Calculated properties

r²SCAN+U predicts that CdV₂O₄(OH)₂ in Pnma, No. 62 has a magnetic moment of 2.00 μB/formula unit.

r²SCAN+rVV10 gives Cu2BeGeSe4 in Pmn21 a magnetic moment of 0.00 μB/formula unit.

DFT-r2SCAN predicts that Ba₂ZnO₃ in C2/c, No. 15 has a net magnetic moment per formula unit of 0.00 μB.

DFT-r2SCAN gives LiRu₄ZnP₄ in Cmmm, No. 65 a net moment of 0.00 μB per formula unit.

DFT-r2SCAN gives Sb₁₂SiO₂₀ in I23, No. 197 a net moment of 0.00 μB/formula unit.

DFT-PBE gives EuSn₃ in P4/mmm, No. 123 a net magnetic moment of 0.00 μB per formula unit.

DFT-r2SCAN predicts that Rb₄Ir₄Pt₄Ge₃SiAs₄ in P4mm, No. 99 has a magnetic moment of 0.00 μB per formula unit.

DFT-r2SCAN predicts that Li₄Pd₂SiAs in P4̄m2, No. 115 has a net moment of 0.00 μB per formula unit.

DFT-r2SCAN predicts that Mo₃(OH)I₅ in C2/c, No. 15 has a total spin moment of 0.00 μB per formula unit.

DFT-r2SCAN predicts that LaEu₂F₇ in Imm2, No. 44 (remark: the magnetic order is undecided) has a total magnetic moment of 14.0 μB/formula unit.

DFT-r2SCAN gives NiCu₂ZnSb₂ in R3m, No. 160 a magnetic moment of 0.00 μB per formula unit.

DFT-r2SCAN gives Re6RuCN2 in P-6m2 a total spin moment per formula unit of 0.00 μB.